## orthorhombic rubidium silver tantalum sulfide Rb$_2$AgTaS$_4$ in Fddd, No. 70
r2SCAN+rVV10 results
single-crystal elastic constant C11: 66.0 GPa
single-crystal elastic constant C12: 11.8 GPa
single-crystal elastic constant C13: 10.2 GPa
single-crystal elastic constant C22: 29.1 GPa
single-crystal elastic constant C23: 11.3 GPa
single-crystal elastic constant C33: 30.6 GPa

## K2CrSe3 in C2/c
r2SCAN with spin–orbit coupling results
magnetocrystalline anisotropy K: 0.76 MJ/m³
E$_{MAE}$: 0.80 meV per magnetic atom
magnetization due to electron spin: 0.14 T